We ran r2SCAN+rVV10 with HSE06 band edges on R3m MoS2(0001) on R-3c InF3(01-12) and found that its valence offset (film less substrate) is 4.76 eV and its conduction offset (film less substrate) is -0.27 eV.
When the lanthanum oxide (110) [Ia-3]/yttrium scandate (001) [Pnma] heterojunction is calculated with r2SCAN+rVV10 with HSE06 band edges, the valence offset (film less substrate) is 0.00 eV and the conduction offset (film less substrate) is -1.40 eV.
We ran r2SCAN+rVV10 with HSE06 band edges on P-3m1 SrMg2Bi2(0001) on P42/mnm SnO2(100) and found that its valence offset (film less substrate) is 3.88 eV and its conduction offset (film less substrate) is 1.59 eV.
We ran r2SCAN+rVV10 with HSE06 band edges on the zinc selenide (110) [F-43m]/magnesium silicon arsenide (110) [I-42d] heterojunction, lattice match 2 (remark: this method missed its lab check) and found that its valence offset (film less substrate) is -0.50 eV and its conduction offset (film less substrate) is 0.09 eV.
When F-43m GaN(110) on F-43m BP(110) is calculated with r2SCAN+rVV10 with HSE06 band edges, the valence offset (film less substrate) is -1.97 eV and the conduction offset (film less substrate) is -0.917 eV.
We ran r2SCAN+rVV10 with HSE06 band edges on the copper indium diselenide (103) [I-42d]/silver gallium sulfide (103) [I-42d] heterojunction (remark: not checked against measurements) and found that its valence offset (film less substrate) is 0.74 eV and its conduction offset (film less substrate) is -0.79 eV.
We ran r2SCAN+rVV10 with HSE06 band edges on the TlAgTe (101) [Pnma]/MgBe2N2 (0001) [P-3m1] heterojunction and found that its valence offset (film less substrate) is 0.940 eV and its conduction offset (film less substrate) is -3.61 eV.
We ran r2SCAN+rVV10 with HSE06 band edges on I-42d AgInS2(103) on I-42d AgInSe2(103), fit 3 (remark: not checked against measurements) and found that its valence offset (film less substrate) is -0.33 eV and its conduction offset (film less substrate) is 0.24 eV.
When the Zr3GeO8 (101) [I-42m]/gallium phosphate (10-10) [P3_121] heterojunction is calculated with r2SCAN+rVV10 with HSE06 band edges, the valence offset (film less substrate) is 1.13 eV and the conduction offset (film less substrate) is 0.135 eV.
When the CaPdF6 (01-12) [R-3]/strontium titanate (110) [Pm-3m] heterojunction is calculated with r2SCAN+rVV10 with HSE06 band edges, the valence offset (film less substrate) is -2.65 eV and the conduction offset (film less substrate) is -1.55 eV.
When P2/c InTaO4(110) on F-43m InAs(110) is calculated with r2SCAN+rVV10 with HSE06 band edges, the valence offset (film less substrate) is -2.89 eV and the conduction offset (film less substrate) is 2.17 eV.
We ran r2SCAN+rVV10 on P-4m2 AlInP2(100) [zincblende (110)] on P-4m2 InGaAs2(100) [zincblende (110)], fit 2 (remark: not checked against measurements) and found that its valence offset (film less substrate) is -0.78 eV and its conduction offset (film less substrate) is 0.79 eV.
When the AlInP2 (001) [P-4m2] [zincblende (100)]/zinc tin phosphide (100) [I-42d] heterojunction, lattice match 3 is calculated with r2SCAN+rVV10 (remark: not checked against measurements), the valence offset (film less substrate) is -0.35 eV and the conduction offset (film less substrate) is 0.16 eV.
We ran r2SCAN+rVV10 with HSE06 band edges on the aluminum arsenide (110) [F-43m]/Rb2HgO2 (001) [I4/mmm] heterojunction, lattice match 2 and found that its valence offset (film less substrate) is -0.786 eV and its conduction offset (film less substrate) is -2.20 eV.
We ran r2SCAN+rVV10 with HSE06 band edges on the AlInP2 (001) [P-4m2] [zincblende (100)]/argon (100) [Fm-3m] heterojunction and found that its valence offset (film less substrate) is 5.69 eV and its conduction offset (film less substrate) is -2.53 eV.
When the lead(II) oxide (100) [Pbcm]/silicon (110) [Fd-3m] heterojunction is calculated with r2SCAN+rVV10 with HSE06 band edges, the valence offset (film less substrate) is -0.932 eV and the conduction offset (film less substrate) is 0.851 eV.
We ran r2SCAN+rVV10 with HSE06 band edges on P42/nmc HfO2(100) on F-43m LiAlGe(110) and found that its valence offset (film less substrate) is -5.10 eV and its conduction offset (film less substrate) is 0.875 eV.
When the zinc sulfide (110) [F-43m]/Ba2ZnN2 (001) [I4/mmm] heterojunction is calculated with r2SCAN+rVV10 with HSE06 band edges, the valence offset (film less substrate) is -3.06 eV and the conduction offset (film less substrate) is -0.84 eV.
When Fm-3m NaCl(100) on Pnma CaZrO3(010) is calculated with r2SCAN+rVV10 with HSE06 band edges, the valence offset (film less substrate) is -0.618 eV and the conduction offset (film less substrate) is 0.435 eV.
We ran r2SCAN+rVV10 with HSE06 band edges on the sodium bifluoride (01-12) [R-3m]/SrBiO3 (010) [P2_1/c] heterojunction and found that its valence offset (film less substrate) is -4.64 eV and its conduction offset (film less substrate) is 3.68 eV.
When Cmcm InVO4(010) on P63/mmc CuScO2(10-10) is calculated with r2SCAN+rVV10 with HSE06 band edges, the valence offset (film less substrate) is -2.78 eV and the conduction offset (film less substrate) is -1.78 eV.
When the calcium stannate (10-14) [R-3]/scandium fluoride (110) [Pm-3m] heterojunction is calculated with r2SCAN+rVV10 with HSE06 band edges, the valence offset (film less substrate) is 2.15 eV and the conduction offset (film less substrate) is -1.84 eV.
We ran HSE06 on the copper aluminum diselenide (110) [I-42d]/copper(I) bromide (110) [F-43m] heterojunction (remark: this method missed its lab check) and found that its valence offset (film less substrate) is -0.03 eV and its conduction offset (film less substrate) is 0.10 eV.
When the gallium phosphide (110) [F-43m]/silver aluminum sulfide (110) [I-42d] heterojunction is calculated with r2SCAN+rVV10 with HSE06 band edges (remark: this method missed its lab check), the valence offset (film less substrate) is 1.12 eV and the conduction offset (film less substrate) is 0.14 eV.